{"compound": "V4GaSiN2", "space_group": "P-6m2", "method": "PET-OMat-S (machine-learned potential)", "remark": "without LO-TO splitting", "top optical phonon [cm⁻¹]": 590}
{"compound": "AgCO3", "space_group": "C2/c", "method": "r2SCAN", "remark": "without LO-TO splitting", "top optical phonon [cm⁻¹]": 1443}
{"compound": "TiWTaC3", "space_group": "Imm2", "method": "SevenNet-l3i5 (machine-learned potential)", "remark": "without LO-TO splitting", "top optical phonon [cm⁻¹]": 654}
{"compound": "MgTaVO2F8", "space_group": "Cm", "method": "rVV10", "remark": "without LO-TO splitting", "top optical phonon [cm⁻¹]": 1068}